Computed values

We ran r²SCAN with spin–orbit coupling on Ba2InSbSe5 [Cmc21] (remark: The undoped crystal's own electrons and holes change the coefficient by 10 μV/K or more up to 10¹⁸ per cm³ at 900 K, and the second set's often at heavier doping and lower temperature too. Those values hang on the gap, and on giving electrons and holes the same relaxation time. r2SCAN usually makes a gap too narrow. HSE06 gives these bands a gap of 1.45 eV) and found that its ni(600 K) is 8.5e+14 cm^-3 and its ni(900 K) is 7.6e+16 cm^-3.